Computed values

Calculations on Li<sub>4</sub>CuCl<sub>5</sub> (space group R3m, No. 160) with DFT (PBEsol) yield a unit-cell volume (hexagonal axes, 30 atoms) of 589.2 Å³.
Calculations on Y<sub>3</sub>NiAl<sub>3</sub>Ge<sub>2</sub> (space group P-62m, No. 189) with MACE-MPA-0 (machine-learned potential) yield a volume of the conventional unit cell of 176.4 Å³ and a number of atoms in the cell of 9.
With DFT (PBE), we obtain for HgF (space group I4/mmm) a unit cell volume (8 atoms) of 165.3 Å³.
Calculations on Pb3O2(SeO4) (space group P21/m) with r²SCAN+rVV10 yield a cell volume (20 atoms) of 336.2 Å³.
Calculations on VNi<sub>4</sub>Si (space group Pmn2<sub>1</sub>, No. 31) with r2SCAN meta-GGA yield a unit cell volume (Z = 2) of 130.6 Å³ and a volume per atom of 10.88 Å³.
Calculations on Si<sub>2</sub>GeN<sub>4</sub> (space group P2<sub>1</sub>/m, No. 11) with PET-MAD-S 1.6 (machine-learned potential) yield a volume of the unit cell of 153.9 Å³ and a number of atoms in the cell of 14.
Calculations on NaScW2O8 (space group P2/c) with r2SCAN meta-GGA yield a unit cell volume of 290.4 Å³ and a number of formula units Z of 2.
Calculations on Sc<sub>3</sub>Te<sub>2</sub>S<sub>2</sub> (space group C2/m, No. 12) with r2SCAN meta-GGA yield a conventional cell volume of 333.6 Å³, a number of atoms in the cell of 14 and a volume per atom of 23.83 Å³.
Calculations on AuSn<sub>2</sub>Bi (space group R3m, No. 160) with DFT (PBEsol) yield a cell volume (hexagonal axes) of 320.2 Å³ and a number of formula units Z of 3.
Calculations on Nb3V (space group Cmcm) with DFT (PBEsol) yield a cell volume V (Z = 4) of 262.6 Å³.
With HSE06 hybrid DFT, we obtain for Bi<sub>2</sub>Se<sub>3</sub> (space group R-3c, No. 167) a unit cell volume (hexagonal axes, Z = 6) of 939.7 Å³.
With rev-vdW-DF2, we obtain for HfBiTe (space group R-3m, No. 166) a cell volume (hexagonal axes, Z = 6) of 524.9 Å³.
With r2SCAN meta-GGA, we obtain for CuSc<sub>3</sub>SiS<sub>7</sub> (space group P6<sub>3</sub>, No. 173) a unit-cell volume of 439.4 Å³ and a number of atoms in the cell of 24.
Calculations on Ca2Ga3Zn (space group Cm) with DFT (PBEsol) yield a conventional cell volume (Z = 2) of 243.3 Å³.
Calculations on KNa<sub>2</sub>Au<sub>3</sub>Se<sub>3</sub> (space group P2<sub>1</sub>/m, No. 11) with r2SCAN meta-GGA yield a cell volume of 481.5 Å³ and a number of formula units Z of 2.
Calculations on OsO4 (space group C2/c) with optB86b-vdW yield a volume of the unit cell (Z = 4) of 318.8 Å³.
Calculations on α-CuGaO<sub>2</sub> with r²SCAN+U+rVV10 yield a conventional cell volume (hexagonal axes) of 129.8 Å³ and a number of formula units Z of 3.
Calculations on Ti5In4Ge (space group P4/mmm) with r2SCAN meta-GGA yield a unit-cell volume of 183.2 Å³ and a number of formula units Z of 1.
With r2SCAN meta-GGA, we obtain for CuAu-ordered Ga<sub>2</sub>SbAs (space group P-4m2, No. 115) a unit cell volume of 102.8 Å³ and a number of atoms in the cell of 4.
Calculations on ZrSiTe (space group P4/nmm, No. 129) with PBE+D3(BJ) yield a volume of the unit cell (Z = 2) of 123.0 Å³ and a volume per atom of 20.51 Å³.
With PBE+U, we obtain for GdCo<sub>6</sub>Ge<sub>6</sub> (space group Cmcm, No. 63) a unit-cell volume (Z = 4) of 712.4 Å³.
Calculations on PbGeSe<sub>2</sub> (space group Pmn2<sub>1</sub>, No. 31) with DFT-LDA yield a volume of the unit cell (8 atoms) of 198.1 Å³.
With DFT (PBEsol), we obtain for Zr3TiO8 (space group I-42m) a volume of the conventional unit cell (24 atoms) of 262.2 Å³.
With HSE06+D3, we obtain for BaIBr (space group F-43m) a cell volume V (12 atoms) of 511.2 Å³ and a volume per atom of 42.60 Å³.
Calculations on VCo<sub>2</sub> (space group C2/m, No. 12) with MACE-MPA-0 (machine-learned potential) yield a cell volume V of 67.39 Å³, a number of formula units Z of 2 and a volume per atom of 11.23 Å³.
With Stillinger-Weber (force field), we obtain for Hg<sub>6</sub>S<sub>4</sub>SeTe (space group Cm, No. 8) a cell volume (24 atoms) of 644.6 Å³.
Calculations on ScHCl (space group R-3m, No. 166) with r²SCAN+D3(BJ) yield a unit cell volume (hexagonal axes, Z = 6) of 273.9 Å³.
With BLYP, we obtain for wurtzite HgS a conventional cell volume of 115.9 Å³ and a number of atoms in the cell of 4.
Calculations on Zr3Zn (space group I4/mmm) with HSE06 hybrid DFT yield a conventional cell volume of 165.6 Å³ and a number of formula units Z of 2.
Calculations on Hf5MoCu2 (space group Fmmm) with DFT (PBEsol) (remark: doubtful: the cells may differ in a second way, such as a distortion that only some of them made, so their differences needn't come from the stated change) yield a cell volume V (32 atoms) of 571.3 Å³.
With r2SCAN meta-GGA, we obtain for LaAu3 (space group P63/mmc) a conventional cell volume of 181.6 Å³ and a number of formula units Z of 2.
With r²SCAN+D3(BJ), we obtain for BiSb<sub>3</sub>SeTe<sub>5</sub> (space group Pm, No. 6) a unit cell volume of 323.9 Å³ and a number of formula units Z of 1.